DFT results

Formula	Symmetry	Method	Colour CIELAB (L*)	Colour CIELAB (a*)	Colour CIELAB (b*)	Colour CIELAB (C*)
Zr2Cu2Zn15	R-3m	r²SCAN	76	3	1	3
Au9Pd2Sr3	No. 71	r²SCAN	74	3	0.00	3
NiCaSi2	No. 63	r²SCAN	69	2	3	3
Pd4LaSi12	No. 204	r²SCAN	78	2	-3	4
Y8As3Se5	No. 166	r²SCAN	39	4	-21	22
ScLa2Te2S2	No. 139	r2SCAN+rVV10	61	-1	-8	8
Zn4Rh2Y	No. 136	r²SCAN	82	1	2	2
Zn3Ni4Mn2	No. 164	r²SCAN	77	1	5	5
CuCaSi	No. 187	r²SCAN	85	-6	4	7
GaZn3Rh4	No. 123	r²SCAN	75	-2	-2	3
Al3RuSc	No. 221	r²SCAN	75	4	1	4
CuNiBaSi	No. 186	r²SCAN	77	0.00	15	15
PtPdSc2	No. 225	r²SCAN	74	1	34	34
LaYMgAg	F-43m	r²SCAN	74	3	0.00	3
ZnMg2Ca3	No. 123	r²SCAN	82	-1	1	2
Zr5GeBi2	No. 55	r²SCAN	76	-2	7	8
Ru5Nb2B2Sb	No. 127	r²SCAN	79	-1	0.00	1
RuYSi2	No. 11	r²SCAN	70	-2	1	2
Ga3Pt9B4	No. 190	r²SCAN	76	-3	2	4
Sc6Cu2Zn	Immm	r²SCAN	78	2	4	4
ZrYSr2As4	No. 10	r2SCAN+rVV10	66	-5	11	12